Simulation summary

tetragonal RbGaTe<sub>2</sub> (space group I4/mcm, #140)
functional: r2SCAN+rVV10
electron mass (in the ab plane): 0.32 m_e
electron mass (along c): 0.30 m_e

Zr2WGe2 (space group P4/mbm), (100) surface, 6.8 Å film
functional: PET-OMAD-S (machine-learned potential)
surface energy: 2.29 J/m²

tetragonal MnFeN<sub>2</sub> (space group I-42d, #122)
functional: r²SCAN
site moments (Mn): -2.50 μB
site moments (Fe): 3.21 μB
site moments (N): 0.19 μB

orthorhombic Dy<sub>2</sub>TiO<sub>5</sub>
functional: r²SCAN
field gradient Vzz (Ti): -4.81 ×10²¹ V/m²
field gradient's asymmetry (Ti): 0.03
quadrupole coupling size (Ti): 28.7 MHz
highest NQR line (Ti): 6.15 MHz

tetragonal ScFePt<sub>6</sub> (space group P4/mmm, #123)
functional: r²SCAN
bulk modulus: 232 GPa

monoclinic Ba<sub>2</sub>MgGa<sub>2</sub>As<sub>4</sub> (space group C2/m, #12)
functional: r2SCAN+rVV10
bulk over shear modulus: 1.77
longitudinal sound speed: 4.01 km/s
transverse sound speed: 2.27 km/s
mean sound speed: 2.53 km/s
Debye temperature: 256 K
minimum lattice thermal conductivity: 0.55 W/(m K)

Ag2CoCr2S6 (space group C2/m)
functional: r²SCAN
magnetic moment: 0.45 μB per atom

monoclinic TlReBr<sub>6</sub> (space group C2/c, #15)
functional: r²SCAN
Curie temperature: 210 K
mean field temperature: 270 K
Curie Weiss temperature: 270 K
magnon bandwidth: 113 meV

tetragonal Ti<sub>2</sub>NiRu (space group P4/mmm, #123)
functional: r²SCAN
field gradient Vzz (Ti): 0.52 ×10²¹ V/m²
field gradient's asymmetry (Ti): 0.00
quadrupole coupling size (Ti): 3.13 MHz
highest NQR line (Ti): 0.670 MHz
field gradient Vzz (Ni): 1.54 ×10²¹ V/m²
field gradient's asymmetry (Ni): 0.00

KIn2PuI6 (space group R3)
functional: r2SCAN+rVV10
energy above hull: 61 meV/atom
cohesive energy: 2.93 eV/atom
density: 4.66 g/cm³
formation energy with spin-orbit coupling: -1.039 eV/atom

rhombohedral Fe<sub>2</sub>(SO<sub>4</sub>)<sub>3</sub> (ferric sulfate) (space group R-3, #148)
functional: r2SCAN+U
effective density of valence states at 300 K: 1.1e+21 per cm³
distance to the next valence band of its spin: 0.00 eV
distance to the valence top of the other spin: 0.06 eV

C12H13BrO3 (space group P21)
functional: r2SCAN+rVV10
electrons per atom (filled shells, C 2p): 2.7
band centre from the valence band top (filled shells, C 2p): -4.56 eV
electrons per atom (filled shells, H 1s): 0.7
band centre from the valence band top (filled shells, H 1s): -5.12 eV
electrons per atom (filled shells, O 2p): 4.5
band centre from the valence band top (filled shells, O 2p): -3.20 eV

monoclinic ThB<sub>4</sub>O<sub>8</sub> (space group C2/c, #15)
functional: r²SCAN
electron density of states mass: 13 m_e
effective density of conduction states at 300 K: 1.2e+21 per cm³
distance to the next conduction band: 0.00 eV
hole mass: 3.2 m_e
hole density of states mass: 4.9 m_e
effective density of valence states at 300 K: 2.7e+20 per cm³

Li3Tl3MnCl8 (space group R-3m)
functional: HSE06
theoretical least direct gap: 3.02 eV
theoretical band gap with spin-orbit coupling: 2.72 eV

orthorhombic Fr<sub>3</sub>NaBr<sub>4</sub> (space group Cmmm, #65)
functional: r2SCAN+rVV10
energy above hull: 109 meV/atom
density: 4.77 g/cm³
formation energy with spin-orbit coupling: -1.835 eV/atom

NiPtSe4 (space group P2/m)
functional: r2SCAN+rVV10
sizes of spin moments (with spin-orbit coupling, Ni): 0.26 μB
net spin moment (with spin-orbit coupling): 0.23 μB per formula unit